Calculated properties

BrSbSr2 (R-3m) by BEEF-vdW => unit cell volume (hexagonal axes, Z = 3) 462.9 Å³